r²SCAN + SOC predicts that Fe2CoCuN [No. 123] has a μ₀H_a of 2.7 T, a κ (magnetic hardness) of 0.94, a theoretical maximum energy product of 453 kJ/m³ and a spin magnetisation of 1.51 T.

r²SCAN+rVV10 gives Rb2TiSe3 [No. 2] a heat of formation of -1.45 eV atom⁻¹.